PtZrMg$_2$ (space group Cmcm) by r2SCAN → average Bader volume of Mg 7.3 Å³, average Bader volume of Zr 20.6 Å³, average Bader volume of Pt 42.9 Å³
C$_{12}$H$_{15}$N$_3$O$_7$S (space group P2$_1$) by r2SCAN+rVV10 → average Bader volume of C 8.8 Å³, average Bader volume of H 4.0 Å³, average Bader volume of O 17.7 Å³, average Bader volume of N 14.6 Å³, average Bader volume of S 5.1 Å³
BiTi$_3$ (space group Pm-3n) by r2SCAN → average Bader volume of Ti 15.0 Å³, average Bader volume of Bi 30.1 Å³
Cu$_2$La$_2$Ca (space group P4/mbm) by r2SCAN → average Bader volume of Ca 21.1 Å³, average Bader volume of La 28.6 Å³, average Bader volume of Cu 28.9 Å³